Calculated properties

Calculations on C18H14N2O2 in No. 2 with r2SCAN+rVV10 shifted to the HSE06 gap yield a principal refractive index at 589 nm (axis inclined 46° to c) of 1.74, a refractive index at 589 nm in a direction 18° from the a axis of 1.79 and an index of refraction at 589 nm along a principal axis tilted 48° from b of 2.03.

With HSE, we obtain for Au2AgSn in I-4m2 (remark: doubtful: it includes the strain energy of another functional's geometry) a ΔH_f of -0.04 eV per atom.

With GGA-PBEsol, we obtain for ordered Ga0.5Al0.5Sb in No. 31 a m_e* of 0.14 m0.

Calculations on Co2PtSn4 in No. 166 with r²SCAN yield a Sn 5p electron count per atom (filled states) of 2.6 and a barycentre of the filled part of the Sn 5p band referenced to the Fermi energy of -3.59 eV.

Calculations on AgMnCl4 in C2/c with r2SCAN+U+rVV10 yield a calculated direct gap E_g^dir of 0.37 eV.

With r²SCAN, we obtain for LaAg2InF8 in P2/m a hole effective mass along the c axis of 4.7 m0 and a b-axis hole effective mass of 23 m0.

With r2SCAN+rVV10, we obtain for the SrNbO3(010)/SrZn2P2(10-11) interface a shortest distance across the interface of 2.55 angstrom and an interface dipole potential of -1.01 eV.

With r²SCAN, we obtain for La3InGa2 in No. 123 an intrinsic resistivity at 300 K of 48.0 uOhm cm.

Calculations on Mn4CrTe8 in No. 12 with r2SCAN+rVV10 yield a normalized volume derivative of the magnetic moment, (V/M)(dM/dV) of 0.46 and a bulk modulus −V(∂P/∂V) of 43.5 GPa.

Calculations on CsSc5S8 in No. 12 with r2SCAN shifted to the HSE06 gap yield a calculated offset of the absorption onset above the band gap of 0.43 eV, an E_onset (direct absorption, α = 10/μm) of 3.37 eV, a direct optical absorption coefficient α at λ = 589 nm of 0.00 per μm and a maximum theoretical PV efficiency for a 0.5-micrometer-thick absorber (direct absorption only) of 4.3 %.

With r²SCAN, we obtain for CuSnF6 in P-1 a mean onsite force constant of the copper atoms of 223 N/m, a mean onsite force constant of the tin atoms of 545 N/m and a mean onsite force constant of the fluorine atoms of 136 N/m.

With r2SCAN+rVV10, we obtain for amorphous gallium-selenium-sulfur (29 at.% Ga, 55 at.% Se and 16 at.% S) (remark: a learned potential made the glass) a gravimetric density of 4.265 g cm⁻³, a Young's modulus of elasticity of 25.414 GPa, a CN_avg of 2.823, a mean nearest-neighbour bond distance of 2.381 angstrom and an E_form of -0.409 eV per atom.